Calculated properties

a-SiAlO$_x$N$_y$ (Si:Al = 95:5, O:N = 67:33)
functional: r²SCAN+rVV10
remark: a learned potential made the glass; this method failed its lab check; its conductivities tend to be low
Allen-Feldman thermal conductivity (100 K): 0.434 W/(m K)
Allen-Feldman thermal conductivity (150 K): 0.654 W/(m K)
Allen-Feldman thermal conductivity (200 K): 0.815 W/(m K)
Allen-Feldman thermal conductivity (250 K): 0.935 W/(m K)
Allen-Feldman thermal conductivity (400 K): 1.15 W/(m K)
Allen-Feldman thermal conductivity (500 K): 1.23 W/(m K)